DFT results

| Crystal | Theory | Remark | Result |
|---|---|---|---|
| amorphous Si64N22H14 at 2.447 g/cm³ | r2SCAN+rVV10 | a learned potential made the glass | Young's modulus 128.234 GPa; mean coordination 3.744; mean bond length 2.095 Å; formation energy -0.230 eV/atom; pressure 1.609 GPa |
| amorphous Si59C41 at 2.449 g/cm³ | r2SCAN+rVV10 | a learned potential made the glass | Young's modulus 184.738 GPa; mean bond length 2.019 Å; formation energy 0.287 eV/atom; pressure -9.990 GPa |
| amorphous C92H8 at 2.359 g/cm³ | r2SCAN+rVV10 | a learned potential made the glass | Young's modulus 318 GPa; mean coordination 3.21; mean bond length 1.459 Å; formation energy 0.546 eV/atom; pressure 0.96 GPa |
| glassy SiC2.03 (ρ = 2.208 g/cm³) | r2SCAN+rVV10 | a learned potential made the glass | Young's modulus 164.236 GPa; mean bond length 1.792 Å; formation energy 0.538 eV/atom; pressure -3.918 GPa |